Calculated properties

## AsBa6Br3N2 in C2/m, #12
r2SCAN+rVV10 results
electric field gradient Vzz at As: 3.77 ×10²¹ V/m²
quadrupole asymmetry parameter for arsenic: 0.03
absolute value of eQV_zz/h at the arsenic nucleus: 28.3 MHz
highest zero-field quadrupole resonance frequency of the As nuclei: 14.2 MHz
electric field gradient Vzz at N: 0.46 ×10²¹ V/m²
quadrupole asymmetry parameter for nitrogen: 0.10

## CaLaFeO4 in C2221
r2SCAN+U results
electric field gradient Vzz at Ca: -4.37 ×10²¹ V/m²
quadrupole asymmetry parameter for calcium: 0.86
absolute value of eQV_zz/h at the calcium nucleus: 4.31 MHz
highest zero-field quadrupole resonance frequency of the Ca nuclei: 0.850 MHz
electric field gradient Vzz at La: -18.5 ×10²¹ V/m²
quadrupole asymmetry parameter for lanthanum: 0.43

## LaPtAgSn2 in P4/nmm
DFT (r2SCAN) results
electric field gradient Vzz at La: 6.66 ×10²¹ V/m²
quadrupole asymmetry parameter for lanthanum: 0.00
absolute value of eQV_zz/h at the lanthanum nucleus: 33.2 MHz
highest zero-field quadrupole resonance frequency of the La nuclei: 7.11 MHz
electric field gradient Vzz at Ag: -4.12 ×10²¹ V/m²
quadrupole asymmetry parameter for silver: 0.00

## Fe4MgO36P12 in P1, #1
r2SCAN+U results
electric field gradient Vzz at Mg: -0.69 ×10²¹ V/m²
quadrupole asymmetry parameter for magnesium: 0.51
absolute value of eQV_zz/h at the magnesium nucleus: 3.34 MHz
highest zero-field quadrupole resonance frequency of the Mg nuclei: 0.958 MHz

## Cu2InSe3 in Cc, #9
DFT (r2SCAN) results
electric field gradient Vzz at In: 3.74 ×10²¹ V/m²
quadrupole asymmetry parameter for indium: 0.96
absolute value of eQV_zz/h at the indium nucleus: 69.9 MHz
highest zero-field quadrupole resonance frequency of the In nuclei: 10.7 MHz

## O12Rh2Y5 in C2/m, #12
DFT (r2SCAN) results
electric field gradient Vzz at Rh: 6.75 ×10²¹ V/m²
quadrupole asymmetry parameter for rhodium: 0.17

## Hf4AlP in P4/mcc
DFT (r2SCAN) results
electric field gradient Vzz at Hf: 7.74 ×10²¹ V/m²
quadrupole asymmetry parameter for hafnium: 0.38
absolute value of eQV_zz/h at the hafnium nucleus: 631 MHz
highest zero-field quadrupole resonance frequency of the Hf nuclei: 133 MHz
electric field gradient Vzz at Al: 1.01 ×10²¹ V/m²
quadrupole asymmetry parameter for aluminum: 0.00

## Sc2Cr4Ga3C3 in C2/c
DFT (r2SCAN) results
electric field gradient Vzz at Sc: -1.09 ×10²¹ V/m²
quadrupole asymmetry parameter for scandium: 0.77
absolute value of eQV_zz/h at the scandium nucleus: 5.81 MHz
highest zero-field quadrupole resonance frequency of the Sc nuclei: 1.17 MHz

## Ni4SnAs3 in Imm2
DFT (r2SCAN) results
electric field gradient Vzz at Sn: 7.07 ×10²¹ V/m²
quadrupole asymmetry parameter for tin: 0.89

## CrCs2O10P3 in P2_1/c, #14
r2SCAN+U results
electric field gradient Vzz at Cr: -0.61 ×10²¹ V/m²
quadrupole asymmetry parameter for chromium: 0.72
absolute value of eQV_zz/h at the chromium nucleus: 2.20 MHz
highest zero-field quadrupole resonance frequency of the Cr nuclei: 1.19 MHz

## BiHf7 in I4/mmm, #139
DFT (r2SCAN) results
electric field gradient Vzz at Bi: 6.02 ×10²¹ V/m²
quadrupole asymmetry parameter for bismuth: 0.00
absolute value of eQV_zz/h at the bismuth nucleus: 61.4 MHz
highest zero-field quadrupole resonance frequency of the Bi nuclei: 10.2 MHz

## F12Ga3K2Li in R-3m, #166
DFT (r2SCAN) results
electric field gradient Vzz at K: 0.51 ×10²¹ V/m²
quadrupole asymmetry parameter for potassium: 0.00
absolute value of eQV_zz/h at the potassium nucleus: 0.738 MHz
highest zero-field quadrupole resonance frequency of the K nuclei: 0.369 MHz
electric field gradient Vzz at Li: 0.049 ×10²¹ V/m²
quadrupole asymmetry parameter for lithium: 0.00

## YNi2Ga2 in I4/mmm
DFT (r2SCAN) results
electric field gradient Vzz at Ga: -2.17 ×10²¹ V/m²
quadrupole asymmetry parameter for gallium: 0.00
absolute value of eQV_zz/h at the gallium nucleus: 8.97 MHz
highest zero-field quadrupole resonance frequency of the Ga nuclei: 4.48 MHz

## Nb4RhTa4 in I4/mmm, #139
DFT (r2SCAN) results
electric field gradient Vzz at Ta: 3.94 ×10²¹ V/m²
quadrupole asymmetry parameter for tantalum: 0.42
absolute value of eQV_zz/h at the tantalum nucleus: 302 MHz
highest zero-field quadrupole resonance frequency of the Ta nuclei: 63.6 MHz
electric field gradient Vzz at Nb: 4.23 ×10²¹ V/m²
quadrupole asymmetry parameter for niobium: 0.13

## GaO12P2STa in Cc, #9
DFT (r2SCAN) results
electric field gradient Vzz at Ga: 8.11 ×10²¹ V/m²
quadrupole asymmetry parameter for gallium: 0.04
absolute value of eQV_zz/h at the gallium nucleus: 33.5 MHz
highest zero-field quadrupole resonance frequency of the Ga nuclei: 16.8 MHz
electric field gradient Vzz at Ta: -15.0 ×10²¹ V/m²
quadrupole asymmetry parameter for tantalum: 0.59

## AlFe2GaMn2Ni2 in P-4m2, #115
DFT (r2SCAN) results
electric field gradient Vzz at Fe: -1.69 ×10²¹ V/m²
quadrupole asymmetry parameter for iron: 0.88
electric field gradient Vzz at Ni: -0.42 ×10²¹ V/m²
quadrupole asymmetry parameter for nickel: 0.85
absolute value of eQV_zz/h at the nickel nucleus: 1.63 MHz
highest zero-field quadrupole resonance frequency of the Ni nuclei: 0.907 MHz

## TaW2 in C2/m
DFT (r2SCAN) results
electric field gradient Vzz at Ta: 5.23 ×10²¹ V/m²
quadrupole asymmetry parameter for tantalum: 0.08
absolute value of eQV_zz/h at the tantalum nucleus: 401 MHz
highest zero-field quadrupole resonance frequency of the Ta nuclei: 85.8 MHz

## Ca4Ni in Ibam, #72
DFT (r2SCAN) results
electric field gradient Vzz at Ni: 1.37 ×10²¹ V/m²
quadrupole asymmetry parameter for nickel: 0.01
absolute value of eQV_zz/h at the nickel nucleus: 5.37 MHz
highest zero-field quadrupole resonance frequency of the Ni nuclei: 2.68 MHz

## AgCa2Ga in Amm2, #38
DFT (r2SCAN) results
electric field gradient Vzz at Ag: -13.4 ×10²¹ V/m²
quadrupole asymmetry parameter for silver: 0.68
electric field gradient Vzz at Ga: 7.09 ×10²¹ V/m²
quadrupole asymmetry parameter for gallium: 0.57
absolute value of eQV_zz/h at the gallium nucleus: 29.3 MHz
highest zero-field quadrupole resonance frequency of the Ga nuclei: 15.4 MHz

## Au3MgZn in P2_1/m, #11
DFT (r2SCAN) results
electric field gradient Vzz at Mg: 0.31 ×10²¹ V/m²
quadrupole asymmetry parameter for magnesium: 0.16
absolute value of eQV_zz/h at the magnesium nucleus: 1.47 MHz
highest zero-field quadrupole resonance frequency of the Mg nuclei: 0.439 MHz
electric field gradient Vzz at Zn: 1.11 ×10²¹ V/m²
quadrupole asymmetry parameter for zinc: 0.30

## Sc4SrZn5 in P4/mmm, #123
DFT (r2SCAN) results
electric field gradient Vzz at Sr: -8.60 ×10²¹ V/m²
quadrupole asymmetry parameter for strontium: 0.00
absolute value of eQV_zz/h at the strontium nucleus: 63.4 MHz
highest zero-field quadrupole resonance frequency of the Sr nuclei: 10.6 MHz

## C20H22AuF6N2O6Sb in P-1, #2
r2SCAN+rVV10 results
electric field gradient Vzz at N: 2.93 ×10²¹ V/m²
quadrupole asymmetry parameter for nitrogen: 0.47
absolute value of eQV_zz/h at the nitrogen nucleus: 1.45 MHz
highest zero-field quadrupole resonance frequency of the N nuclei: 1.25 MHz
electric field gradient Vzz at Sb: -1.02 ×10²¹ V/m²
quadrupole asymmetry parameter for antimony: 0.91

## Hf3RhGe3 in C2/m
DFT (r2SCAN) results
electric field gradient Vzz at Rh: 6.02 ×10²¹ V/m²
quadrupole asymmetry parameter for rhodium: 0.12

## BeH4O4Sr in I4_1/acd, #142
DFT (r2SCAN) results
electric field gradient Vzz at Be: -0.122 ×10²¹ V/m²
quadrupole asymmetry parameter for beryllium: 0.97
absolute value of eQV_zz/h at the beryllium nucleus: 0.157 MHz
highest zero-field quadrupole resonance frequency of the Be nuclei: 0.090 MHz

## Cu(NO3)2·6H2O in P-1, #2
r2SCAN+U+rVV10 results
electric field gradient Vzz at Cu: -23.9 ×10²¹ V/m²
quadrupole asymmetry parameter for copper: 0.17
absolute value of eQV_zz/h at the copper nucleus: 127 MHz
highest zero-field quadrupole resonance frequency of the Cu nuclei: 63.8 MHz

## C2SSbSc4 in P-6m2, #187
DFT (r2SCAN) results
electric field gradient Vzz at S: 2.07 ×10²¹ V/m²
quadrupole asymmetry parameter for sulfur: 0.00
absolute value of eQV_zz/h at the sulfur nucleus: 3.48 MHz
highest zero-field quadrupole resonance frequency of the S nuclei: 1.74 MHz

## Al3MnSc4 in Pmmm, #47
DFT (r2SCAN) results
electric field gradient Vzz at Mn: -1.48 ×10²¹ V/m²
quadrupole asymmetry parameter for manganese: 0.11
absolute value of eQV_zz/h at the manganese nucleus: 11.8 MHz
highest zero-field quadrupole resonance frequency of the Mn nuclei: 3.54 MHz

## PtRh2Zn4 in I4/mmm, #139
DFT (r2SCAN) results
electric field gradient Vzz at Rh: 3.92 ×10²¹ V/m²
quadrupole asymmetry parameter for rhodium: 0.77
electric field gradient Vzz at Zn: 8.54 ×10²¹ V/m²
quadrupole asymmetry parameter for zinc: 0.02
absolute value of eQV_zz/h at the zinc nucleus: 25.2 MHz
highest zero-field quadrupole resonance frequency of the Zn nuclei: 7.56 MHz

## RbPuO3 in Pm-3m
r2SCAN+U results
electric field gradient Vzz at Rb: 0.00 ×10²¹ V/m²
electric field gradient Vzz at Pu: 0.00 ×10²¹ V/m²
electric field gradient Vzz at O: 5.74 ×10²¹ V/m²
quadrupole asymmetry parameter for oxygen: 0.00
absolute value of eQV_zz/h at the oxygen nucleus: 3.55 MHz
highest zero-field quadrupole resonance frequency of the O nuclei: 1.07 MHz

## Ta2MoPt in P4/mmm
DFT (r2SCAN) results
electric field gradient Vzz at Mo: -5.99 ×10²¹ V/m²
quadrupole asymmetry parameter for molybdenum: 0.00

## Hf3N2Zr5 in Ibam, #72
DFT (r2SCAN) results
electric field gradient Vzz at N: -1.28 ×10²¹ V/m²
quadrupole asymmetry parameter for nitrogen: 0.33
absolute value of eQV_zz/h at the nitrogen nucleus: 0.635 MHz
highest zero-field quadrupole resonance frequency of the N nuclei: 0.528 MHz

## α-CrF4 in P42/mnm
r2SCAN+U+rVV10 results
electric field gradient Vzz at Cr: -6.37 ×10²¹ V/m²
quadrupole asymmetry parameter for chromium: 0.62
absolute value of eQV_zz/h at the chromium nucleus: 23.1 MHz
highest zero-field quadrupole resonance frequency of the Cr nuclei: 12.3 MHz